Compound  Space group  Functional  Result
RhYbB4  Pbam, No. 55  r²SCAN  resistivity–mean free path product along the worst axis 35.5 ×10⁻¹⁶ Ω m²
Ca6PdAg2  Immm  r²SCAN  resistivity–mean free path product along the worst axis 32.3 ×10⁻¹⁶ Ω m²
AuPt2B2  I4/mmm, No. 139  r²SCAN  resistivity–mean free path product along the worst axis 26.7 ×10⁻¹⁶ Ω m²
Zr6PdAl  I4/mmm  r²SCAN  resistivity–mean free path product along the worst axis 26.1 ×10⁻¹⁶ Ω m²
Tb3Ir2Ge3  Cmcm  r²SCAN  resistivity–mean free path product along the worst axis 35.0 ×10⁻¹⁶ Ω m²
PdVNb  P-1, No. 2  r²SCAN  resistivity–mean free path product along the worst axis 13.9 ×10⁻¹⁶ Ω m²
Nb3SiC  Cmcm, No. 63  r²SCAN  resistivity–mean free path product along the worst axis 22.6 ×10⁻¹⁶ Ω m²
Rh3Ti2Zr3  Immm, No. 71  r²SCAN  resistivity–mean free path product along the worst axis 26.8 ×10⁻¹⁶ Ω m²; current spin polarisation P 1 %
PdNbTe2  P21/c, No. 14  r2SCAN+rVV10  resistivity–mean free path product along the worst axis 122 ×10⁻¹⁶ Ω m²
K3As2Te4  C2/c, No. 15  r2SCAN+rVV10  resistivity–mean free path product along the worst axis 358 ×10⁻¹⁶ Ω m²
Mn2Tl2SbSe6  C2/m, No. 12  r2SCAN+rVV10  resistivity–mean free path product along the worst axis 58.3 ×10⁻¹⁶ Ω m²; current spin polarisation P 97 %
Zn3AgCa3  C2/m, No. 12  r²SCAN  resistivity–mean free path product along the worst axis 29.4 ×10⁻¹⁶ Ω m²